DFT results

1. CuS2O6F2 (P-1): r2SCAN+rVV10 effective mass mn* for electrons 3° away from the a axis 27 m0
2. Rb2AsP2 (Fmmm, no. 69): r2SCAN+rVV10 electron effective mass along c 0.58 m0, effective mass of electrons along the crystallographic a axis 0.86 m0, effective mass of electrons along the crystallographic b axis 1.3 m0
3. Na5InO4 (Pmmn): r²SCAN effective mass of electrons along the crystallographic b axis 0.37 m0, effective mass of electrons along the crystallographic a axis 0.39 m0, electron effective mass along c 0.40 m0
4. Rb2HgFeBr6 (C2/m): r2SCAN+U+rVV10 effective mass mn* for electrons 9° away from the a axis 0.36 m0, me* (9° from c*) 0.43 m0, effective mass of electrons along the crystallographic b axis 0.45 m0
5. NaRhP2O7 (P21, no. 4): r²SCAN electron mass 5° off the [10−1] direction 0.92 m0, effective mass of electrons along the crystallographic b axis 1.1 m0, electron effective mass at 23° from the normal to the bc plane 3.2 m0
6. C10H14S2 (C2/c, no. 15): r2SCAN+rVV10 electron mass 17° off the [101] direction 0.78 m0, effective mass of electrons along the crystallographic b axis 0.96 m0, electron mass 10° off the [10−1] direction 2.5 m0
7. C16H12N2O (P-1, no. 2): r2SCAN+rVV10 electron mass 28° off the [110] direction 1.6 m0, electron mass 23° off the [1−10] direction 2.5 m0, me* (2° from [001]) 31 m0
8. Ge2ON2 (Cmc21, no. 36): r²SCAN effective mass of electrons along the crystallographic a axis 0.25 m0, effective mass of electrons along the crystallographic b axis 0.34 m0, electron effective mass along c 0.38 m0